{"formula": "CsNa₂As", "sg": "R3m, No. 160", "xc": "r²SCAN", "calculated band gap [eV]": 0.27}
{"formula": "CoAsO₄", "sg": "C2/m, No. 12", "xc": "r²SCAN+U+rVV10", "electron mass (at 3° from c) [m_e]": 0.71, "electron mass (along b) [m_e]": 1.3, "electron mass (at 3° from the normal to the bc plane) [m_e]": 5.4}
{"formula": "Sr₄Ag₃Al", "sg": "Pmm2, No. 25", "xc": "r²SCAN", "field gradient Vzz (Al) [×10²¹ V/m²]": 1.59, "field gradient's asymmetry (Al)": 0.60, "quadrupole coupling size (Al) [MHz]": 5.65, "highest NQR line (Al) [MHz]": 1.60}
{"formula": "MgRuAl₁₁", "sg": "C2/m, No. 12", "xc": "r²SCAN", "permittivity at 633 nm (ε1)": -18, "permittivity at 633 nm (ε2)": 36}
{"formula": "LiCaPaS4", "sg": "Imma", "xc": "r²SCAN+rVV10", "distance to the next valence band [eV]": 0.38}
{"formula": "Ba₃Pt", "sg": "Cmcm, No. 63", "xc": "r²SCAN+rVV10", "electrons per atom (filled shells, Ba 5p)": 6.0, "band centre from the Fermi level (filled shells, Ba 5p) [eV]": -14.36, "electrons per atom (filled shells, Pt 5d)": 9.5, "band centre from the Fermi level (filled shells, Pt 5d) [eV]": -2.91}
{"formula": "Zr₆RhP₂", "sg": "P6̄2m, No. 189", "xc": "r²SCAN", "colour CIELAB (L*)": 80, "colour CIELAB (a*)": -1, "colour CIELAB (b*)": 4, "colour CIELAB (C*)": 5}
{"formula": "ordered Sn₀.₅Ge₀.₁₈₇₅Si₀.₃₁₂₅", "sg": "Pm, No. 6", "case": "As substituting for Sn (AsSn) (site 2 of 8), site fraction 1/16", "xc": "HSE06", "density of states within about 0.4 eV of the Fermi level [states/eV per atom]": 0.143}
{"formula": "Ba₁₀Cu₅O₁₇", "sg": "P1̄, No. 2", "xc": "r²SCAN+DMFT at 600 K", "magnetic ions' share of the states at the poorer edge of the gap by DMFT, taken as 0 if there is no gap or a wide band sets it [%]": 0.00}
{"formula": "Cs3Be2PaO6", "sg": "P-3m1", "xc": "r²SCAN", "mean electron mass [m_e]": 1.40}
{"formula": "Pb₆B₁₀O₂₁", "sg": "P1̄, No. 2", "case": "F substituting for O (FO), on the 2i (0.45, 0.78, 0.47) site", "xc": "r²SCAN with HSE06 band edges", "transition level above valence band (+1/0) [eV]": 3.12, "transition level below conduction band (+1/0) [eV]": 1.24}
{"formula": "Y₄SbTe₂S", "sg": "P2/m, No. 10", "xc": "r²SCAN+rVV10", "colour CIELAB (L*)": 60, "colour CIELAB (a*)": 0.00, "colour CIELAB (b*)": 3, "colour CIELAB (C*)": 3}
{"formula": "CaPt₂B", "sg": "P6₂22, No. 180", "xc": "r²SCAN", "energy of formation [eV/atom]": -0.87}
{"formula": "V₄Mo₃Rh", "sg": "Pmmm, No. 47", "xc": "r²SCAN", "absorption of a small sphere in water (400 to 700 nm) [μm²/μm³]": 9.8, "absorption of a small sphere in water (700 to 1350 nm) [μm²/μm³]": 2.8}
{"formula": "sinoite (Si₂N₂O)", "case": "-0.5% uniaxial deformation along [001]", "xc": "r²SCAN", "calculated band gap [eV]": 5.67}
{"formula": "BaIn₂BiSb", "sg": "R3̄m, No. 166", "case": "(011̄8) surface plane", "xc": "r²SCAN+rVV10", "surface energy [J/m2]": 0.41}
{"formula": "glassy Se₅₂Sb₄₈", "xc": "r²SCAN+rVV10", "remark": "a learned potential made the glass", "density [g/cm³]": 5.35}
{"formula": "Rh2Sn3", "sg": "P63/mmc", "case": "(11-20) surface, 4.2 Å film", "xc": "HSE12s", "calculated band gap [eV]": 0.00}
{"formula": "BaMn(PO₄)₂", "sg": "C2/m, No. 12", "case": "temperature: 300 K", "xc": "r²SCAN+U", "median speed (heat carriers along the best direction) [km/s]": 2.3, "median lifetime (heat carriers along the best direction) [ps]": 1.3}
{"formula": "Hf3PtS8", "case": "neutral S vacancy (site 4 of 4) in a sheet, 36-atom cell, from the pure elements", "xc": "r²SCAN", "defect formation energy [eV]": 1.91}
{"formula": "SrTiO₃(100) covered by Ge(110), fit 3", "xc": "r²SCAN+rVV10", "work of separation [J/m²]": 0.753, "shortest distance across [Å]": 1.94, "interface dipole [eV]": 0.433}
{"formula": "ordered Mg₀.₂₅Hg₀.₂₅Zn₀.₅S", "sg": "I4̄2m, No. 121", "xc": "GW (G0W0@r²SCAN)", "calculated band gap [eV]": 3.06}
{"formula": "Na₃Hg₂IrO₆", "sg": "C2/m, No. 12", "case": "Ir-193 Moessbauer spectrometry", "xc": "r²SCAN", "isomer shift against Ir metal (Ir) [mm/s]": 0.20}
{"formula": "ordered Hf₀.₅Ti₁.₅P", "sg": "I4mm, No. 107", "xc": "r²SCAN", "volume [Å³/atom]": 15.4}
{"formula": "Heusler Pd2MnGe", "sg": "Fm-3m", "xc": "r²SCAN", "mean Bader basin volume (Pd) [Å³]": 16.9, "mean Bader basin volume (Mn) [Å³]": 10.7, "mean Bader basin volume (Ge) [Å³]": 14.7}
{"formula": "HgBeTe₂", "sg": "I4̄2d, No. 122", "xc": "HSE06 with spin-orbit coupling where it matters, averaged at 300 K, over all directions", "mean hole mass in HSE06 [mₑ]": 0.45}
{"formula": "SrCoGe₂", "sg": "R3̄m, No. 166", "case": "neutral vacancy on the Co sublattice (VCo), 32-atom supercell", "xc": "GGA-PBEsol", "remark": "doubtful", "net spin moment of the cell [μB]": 2.122}
{"formula": "Ba₃Cd₂Sb₄", "sg": "C2/m, No. 12", "xc": "r²SCAN+SOC", "remark": "The undoped crystal's own electrons and holes change the coefficient by 10 μV/K or more up to 10²⁰ per cm³ at 300 K, up to 10²⁰ at 600 K and up to 10²¹ at 900 K, and the second set's often at heavier doping and lower temperature too. Those values, of which some even have their sign reversed, hang on the overlap, and on giving electrons and holes the same relaxation time. r2SCAN can close a real gap. HSE06 gives these bands no gap", "undoped conductivity over relaxation time (third, 300 K) [×10¹⁸ per Ω m s]": 1.8, "undoped conductivity over relaxation time (third, 600 K) [×10¹⁸ per Ω m s]": 2.1, "undoped conductivity over relaxation time (third, 900 K) [×10¹⁸ per Ω m s]": 2.3}
{"formula": "ZrNiInSe₃", "sg": "Cmcm, No. 63", "case": "Co substituting for Ni (CoNi), site fraction 1/6", "xc": "r²SCAN", "remark": "doubtful: the cells may differ in a second way, such as a distortion that only some of them made, so their differences needn't come from the stated change", "substitution energy [eV]": -0.16}
{"formula": "SrBON", "sg": "P2₁/c, No. 14", "case": "(102̄) surface plane, terminated by O over B", "xc": "r²SCAN", "filled surface states above valence top [eV]": 0.38, "empty surface states below conduction bottom [eV]": 0.84, "tensile surface stress averaged over directions [N/m]": 0.2}
{"formula": "Co₄B₃", "sg": "C2/c, No. 15", "xc": "r²SCAN", "elastic constant (C46) [GPa]": -12.9}
{"formula": "K₂NaCrO₄", "sg": "I4̄, No. 82", "xc": "r²SCAN+U", "mean electron mass [m_e]": 11.00}